Calculated properties

1. CaMg3Rh4 (space group P4/mmm): DFT (r2SCAN) mean Bader charge (Ca) 1.22 e, mean Bader charge (Mg) 1.57 e, mean Bader charge (Rh) -1.48 e
2. Au₃Ga₂Pd₃ (space group P-62m): DFT (r2SCAN) mean Bader charge (Pd) -0.22 e, mean Bader charge (Au) -0.20 e, mean Bader charge (Ga) 0.64 e
3. Zr6CI12 (space group R-3): r2SCAN+rVV10 mean Bader charge (Zr) 1.61 e, mean Bader charge (C) -2.53 e, mean Bader charge (I) -0.60 e
4. AlCo₃Fe₅Nb₃ (space group P3m1): DFT (r2SCAN) mean Bader charge (Nb) 0.91 e, mean Bader charge (Fe) -0.39 e, mean Bader charge (Co) -0.61 e, mean Bader charge (Al) 1.04 e
5. CuS₅Sr₂Ta (space group Cmc2₁): DFT (r2SCAN) mean Bader charge (Sr) 1.53 e, mean Bader charge (Cu) 0.52 e, mean Bader charge (Ta) 2.15 e, mean Bader charge (S) -1.15 e
6. BaReH9 (space group P63/mmc): DFT (r2SCAN) mean Bader charge (Ba) 1.60 e, mean Bader charge (Re) 1.28 e, mean Bader charge (H) -0.32 e
7. Ca₂O₇Os₂ (space group C2): DFT (r2SCAN) mean Bader charge (Ca) 1.62 e, mean Bader charge (Os) 2.40 e, mean Bader charge (O) -1.15 e
8. Ca₂Cl₉Rb₃Sr (space group P-3m1): r2SCAN+rVV10 mean Bader charge (Rb) 0.91 e, mean Bader charge (Sr) 1.60 e, mean Bader charge (Ca) 1.58 e, mean Bader charge (Cl) -0.83 e